First-principles data

At the r2SCAN level, BaCu$_{2}$Ga$_{3}$ (P6/mmm, #191) shows a bare intraband plasma frequency ħω_p of 5.69 eV, a smallest principal Drude plasma energy ħω_p of 5.58 eV, a lowest plasmon energy ħω_pl of 12.33 eV, a −ε$_{1}$/ε$_{2}$ at 633 nm of 0.72, a percentage of solar radiation absorbed by an opaque slab of 33 % and a visible light transmittance of a 10 nm film of 26 %.
At the r2SCAN level, BaAu$_{3}$Ga (I4mm, #107) shows a bare intraband plasma frequency ħω_p of 4.11 eV, a smallest principal Drude plasma energy ħω_p of 3.39 eV, a lowest plasmon energy ħω_pl of 9.70 eV, a percentage of solar radiation absorbed by an opaque slab of 38 %, a visible light transmittance of a 10 nm film of 24 % and a width of the energy range where the principal components of Re ε differ in sign of 0.00 eV.
According to r2SCAN, Ca$_{3}$Pd$_{4}$In$_{2}$ (C2/m, #12) has a bare intraband plasma frequency ħω_p of 5.02 eV, a smallest principal Drude plasma energy ħω_p of 3.63 eV, a lowest plasmon energy ħω_pl of 10.34 eV, a −ε$_{1}$/ε$_{2}$ at 633 nm of 0.66, a percentage of solar radiation absorbed by an opaque slab of 35 % and a visible light transmittance of a 10 nm film of 47 %.
According to r2SCAN, Ca$_{3}$Ni$_{6}$Zn$_{2}$ (Im$\bar{3}$m, #229) has a bare intraband plasma frequency ħω_p of 2.16 eV, a lowest plasmon energy ħω_pl of 12.45 eV, a −ε$_{1}$/ε$_{2}$ at 633 nm of 0.10, a percentage of solar radiation absorbed by an opaque slab of 41 %, a visible light transmittance of a 10 nm film of 22 % and an average interband dielectric loss factor ε″ over the 800–2500 nm band of 40.